Calculations on intermetallic La2PtAu3Ga4 (P-4m2, tetragonal) with r²SCAN (remark: metallic, and in good metals electrons carry most of the heat) yield a K/μ of 3.48, a longitudinal sound velocity vL of 3.67 km s⁻¹, a sound velocity vT (shear mode) of 1.67 km s⁻¹, an average sound velocity of 1.89 km s⁻¹, a Debye temperature of 205 K and an amorphous limit of the lattice thermal conductivity of 0.52 W/(m·K).
With r2SCAN+rVV10, we obtain for BaHfSe3 (P-1) a K/μ of 2.64, a longitudinal sound velocity vL of 3.01 km s⁻¹, a sound velocity vT (shear mode) of 1.51 km s⁻¹, an average sound velocity of 1.69 km s⁻¹, a Debye temperature of 165 K and an amorphous limit of the lattice thermal conductivity of 0.36 W/(m·K).
Calculations on Na2Te4O9 (P-1, triclinic) with r²SCAN yield a K/μ of 1.75, a longitudinal sound velocity vL of 3.31 km s⁻¹, a sound velocity vT (shear mode) of 1.88 km s⁻¹, an average sound velocity of 2.09 km s⁻¹, a Debye temperature of 249 K and an amorphous limit of the lattice thermal conductivity of 0.63 W/(m·K).
Calculations on C6H10N8O12Sr (C2/c, monoclinic) with r2SCAN+rVV10 yield a K/μ of 2.65, a longitudinal sound velocity vL of 4.54 km s⁻¹, a sound velocity vT (shear mode) of 2.28 km s⁻¹, an average sound velocity of 2.55 km s⁻¹, a Debye temperature of 356 K and an amorphous limit of the lattice thermal conductivity of 1.1 W/(m·K).
With r²SCAN, we obtain for intermetallic YAg3Zn2 (P63/mmc, hexagonal) (remark: metallic, and in good metals electrons carry most of the heat) a K/μ of 3.26, a longitudinal sound velocity vL of 3.80 km s⁻¹, a sound velocity vT (shear mode) of 1.77 km s⁻¹, an average sound velocity of 2.00 km s⁻¹, a Debye temperature of 224 K and an amorphous limit of the lattice thermal conductivity of 0.58 W/(m·K).
With r²SCAN, we obtain for intermetallic Zr3Ni2AuAl3 (P-62m, hexagonal) (remark: metallic, and in good metals electrons carry most of the heat) a K/μ of 2.08, a longitudinal sound velocity vL of 5.67 km s⁻¹, a sound velocity vT (shear mode) of 3.07 km s⁻¹, an average sound velocity of 3.43 km s⁻¹, a Debye temperature of 399 K and an amorphous limit of the lattice thermal conductivity of 1.0 W/(m·K).
With r²SCAN, we obtain for intermetallic Yb7Au3 (P63mc, hexagonal) (remark: metallic, and in good metals electrons carry most of the heat) a K/μ of 3.09, a longitudinal sound velocity vL of 2.30 km s⁻¹, a sound velocity vT (shear mode) of 1.09 km s⁻¹, an average sound velocity of 1.23 km s⁻¹, a Debye temperature of 120 K and an amorphous limit of the lattice thermal conductivity of 0.27 W/(m·K).
With r2SCAN+U, we obtain for Na3Cr(PO4)2 (C2/m) a K/μ of 1.72, a longitudinal sound velocity vL of 7.00 km s⁻¹, a sound velocity vT (shear mode) of 4.01 km s⁻¹, an average sound velocity of 4.46 km s⁻¹, a Debye temperature of 594 K and an amorphous limit of the lattice thermal conductivity of 1.7 W/(m·K).
Calculations on NbP3O9 (Cc, monoclinic) with r²SCAN yield a K/μ of 1.64, a longitudinal sound velocity vL of 5.09 km s⁻¹, a sound velocity vT (shear mode) of 2.95 km s⁻¹, an average sound velocity of 3.27 km s⁻¹, a Debye temperature of 408 K and an amorphous limit of the lattice thermal conductivity of 1.1 W/(m·K).
Calculations on the strontium calcium bismuth phosphide Sr2CaBiP (P4/mmm, tetragonal) with r2SCAN+rVV10 yield a K/μ of 1.37, a longitudinal sound velocity vL of 4.10 km s⁻¹, a sound velocity vT (shear mode) of 2.49 km s⁻¹, an average sound velocity of 2.75 km s⁻¹, a Debye temperature of 250 K and an amorphous limit of the lattice thermal conductivity of 0.47 W/(m·K).
With r²SCAN, we obtain for intermetallic VFe14Ga (Cmmm, orthorhombic) (remark: metallic, and in good metals electrons carry most of the heat) a K/μ of 2.13, a longitudinal sound velocity vL of 5.86 km s⁻¹, a sound velocity vT (shear mode) of 3.15 km s⁻¹, an average sound velocity of 3.51 km s⁻¹, a Debye temperature of 458 K and an amorphous limit of the lattice thermal conductivity of 1.3 W/(m·K).
Calculations on SrSF (Cmce) with r²SCAN yield a K/μ of 2.06, a longitudinal sound velocity vL of 5.12 km s⁻¹, a sound velocity vT (shear mode) of 2.78 km s⁻¹, an average sound velocity of 3.10 km s⁻¹, a Debye temperature of 340 K and an amorphous limit of the lattice thermal conductivity of 0.80 W/(m·K).
With r²SCAN, we obtain for the lithium zinc silicide Li2ZnSi (P63/mmc, hexagonal) (remark: metallic, and in good metals electrons carry most of the heat) a K/μ of 1.07, a longitudinal sound velocity vL of 6.23 km s⁻¹, a sound velocity vT (shear mode) of 4.02 km s⁻¹, an average sound velocity of 4.41 km s⁻¹, a Debye temperature of 525 K and an amorphous limit of the lattice thermal conductivity of 1.3 W/(m·K).
Calculations on C18H28N2O2 (P-1, triclinic) with r2SCAN+rVV10 yield a K/μ of 2.03, a longitudinal sound velocity vL of 3.99 km s⁻¹, a sound velocity vT (shear mode) of 2.18 km s⁻¹, an average sound velocity of 2.43 km s⁻¹, a Debye temperature of 365 K and an amorphous limit of the lattice thermal conductivity of 1.2 W/(m·K).
With r²SCAN, we obtain for intermetallic La3Y2Co2 (C2/m, monoclinic) (remark: metallic, and in good metals electrons carry most of the heat) a K/μ of 1.98, a longitudinal sound velocity vL of 3.17 km s⁻¹, a sound velocity vT (shear mode) of 1.74 km s⁻¹, an average sound velocity of 1.94 km s⁻¹, a Debye temperature of 190 K and an amorphous limit of the lattice thermal conductivity of 0.40 W/(m·K).
Calculations on the strontium nickel silicide SrNi6Si4 (P-6m2, hexagonal) with r²SCAN (remark: metallic, and in good metals electrons carry most of the heat) yield a K/μ of 2.30, a longitudinal sound velocity vL of 6.31 km s⁻¹, a sound velocity vT (shear mode) of 3.31 km s⁻¹, an average sound velocity of 3.70 km s⁻¹, a Debye temperature of 470 K and an amorphous limit of the lattice thermal conductivity of 1.3 W/(m·K).